Simulation summary

According to r²SCAN+rVV10, 1L MoTe2 contacted by PdTe2 has an ideal work of separation (unrelaxed) of 0.287 J/m^2, an interlayer distance of 3.65 Å, a work function Φ of the contact of 4.80 eV and a change in E_vac after adding the 2D layer of -0.257 eV.